Formula; Space group; Case; Method; Remark; Result; expt.
rhombohedral CaPdF6(11-20)/tetragonal tin dioxide (101) heterostructure; -; -; r2SCAN+rVV10 with HSE06 band edges; -; "valence band discontinuity ΔEv (positive if higher in the film) -1.79 eV; conduction band discontinuity ΔEc (positive if higher in the film) -0.207 eV"; -
Cu2NbTiSi4; P4mm; -; DFT-r2SCAN; -; theoretical band gap 0.00 eV; -
anti-CdI2-type Ta2C; -; dilute-limit W incorporation; DFT-r2SCAN; "it replaces Ta; with a chemical potential of -0.64 eV for the replaced atom"; heat of solution with respect to the pure elemental solute 0.36 eV; -
GaBaON; Pca21; -; DFT-r2SCAN; signs depend on the cell's orientation; "electronic contribution to the electro-optic coefficient r33 1.43 pm/V; electronic contribution to the electro-optic coefficient r42 -0.49 pm/V; electronic contribution to the electro-optic coefficient r13 -0.52 pm/V; electronic contribution to the electro-optic coefficient r23 -0.48 pm/V; electronic contribution to the electro-optic coefficient r51 -0.50 pm/V"; -
glassy Si0.721N0.279:H (39 at.% H, mass density 2.139 g cm⁻³); -; -; r2SCAN+rVV10; a learned potential made the glass; "elastic modulus 82.7 GPa; average distance between bonded atoms 2.020 angstrom; per-atom formation energy -0.213 eV/atom; pressure 3.9 GPa"; -
Ba4Ti3O10; Fmm2; Nb on Ti's site, site 4a at 0 0 0.49; DD-RSH-CAM; further charges may be stable; (0/+1) level relative to the valence band maximum 3.95 eV; -
AlInTe3; P21/c; (100)-oriented surface, film thickness 12.4 Å; HSE03; -; theoretical min. direct gap 1.493 eV; -
PuCm2O6; P-3m1; -; r2SCAN+U; -; heat of formation -3.32 eV/atom; -
PtFrP; P21/c; -; r2SCAN+rVV10; -; "400–700 nm absorption cross section per volume of a sphere in water in the small-particle limit 18 μm²/μm³; 700–1350 nm absorption cross section per volume of a sphere in water in the small-particle limit 5.4 μm²/μm³"; -
PbKO2; P-1; -; DFT-r2SCAN; -; "C24 -2.8 GPa; C25 -6.2 GPa; C26 -11.6 GPa; C34 -3.0 GPa; C35 -8.7 GPa; C36 -1.5 GPa"; -
MgSeO3·6H2O; R3; -; r2SCAN+rVV10; -; bulk modulus B0 35 GPa; -
wurtzite AlN; P63mc; -; HSEsol; -; theoretical band gap 5.58 eV; band gap 6.02 eV (298 K, direct)